First-principles data

With r²SCAN+rVV10, we obtain for RbFeZrSe3 in P21/m a mean Bader basin volume (Rb) of 27.3 Å³, a mean Bader basin volume (Fe) of 13.5 Å³, a mean Bader basin volume (Zr) of 13.7 Å³ and a mean Bader basin volume (Se) of 32.9 Å³.
With r²SCAN+rVV10, we obtain for monoclinic Li1 Na1 Se3 Te1 in P2₁/m, No. 11 a nearest neighbours (Li–Se) of 2.53 Å, a nearest neighbours (Te–Se) of 2.68 Å and a nearest neighbours (Na–Se) of 2.90 Å.
With PET-MAD-S 1.6 (machine-learned potential), we obtain for monoclinic Nb4 Ta1 W1 in C2/m, No. 12 an energy of formation of -0.01 eV per atom.
With r²SCAN+rVV10, we obtain for monoclinic Cd2 Se1 Te3 Zn2 in C2, No. 5 a nearest neighbours (Zn–Se) of 2.46 Å, a nearest neighbours (Zn–Te) of 2.63 Å and a nearest neighbours (Cd–Se) of 2.67 Å.
Calculations on orthorhombic Au2 V1 in Immm, No. 71 with DFT-PBEsol yield a plasma energy (carriers by spin, each) of 1.7 eV, a states at Fermi level (carriers by spin, each) of 0.43 per eV per atom, an electron phonon coupling lambda (carriers by spin, each) of 0.18 and a transport electron phonon coupling (carriers by spin, each) of 0.21.
Calculations on RhSn2 in I4/mcm with DFT (r2SCAN) yield a lowest optical phonon at the zone centre (negative if imaginary) of 88.75 cm⁻¹.
With r²SCAN+rVV10 with HSE06 band edges, we obtain for TiO₂(101) [I4₁/amd] on cubic PbSe(110) a valence offset (film less substrate) of -3.42 eV.
With DFT-PBEsol, we obtain for tetragonal Au1 Pd12 Sn3 in P4/mmm, No. 123 a volume of 15.5 Å³ per atom.